Formula & Space group & System & Theory & Result \\
\hline
loellingite FeAs2 (001) with a scheelite-type CaZnF4 (101) overlayer & - & - & r2SCAN+rVV10 & work of separation 0.832 J/m²; shortest distance across 1.96 Å; interface dipole 0.556 eV \\
Nd2SiO4Se & Pbcm, #57 & 300 K & DFT-r2SCAN & cubic forces at classical thermal displacements percent of harmonic 14; four phonon percent of heat carrying phonons scattering 6; tunnelling percent of conductivity 10 \\
Rh2(SO4)3 & R-3 & - & DFT-r2SCAN & electronic permittivity 4.29; ionic permittivity 2.66; refractive index 2.07; birefringence 0.015; reflectance below the gap 0.122; electronic polarisability 26.4 Å³ per formula unit \\
ordered Mg0.6Zn0.4O & R-3m, #166 & - & DFT-r2SCAN & lowest optical phonon at the zone centre (negative if imaginary) 94.90 cm⁻¹ \\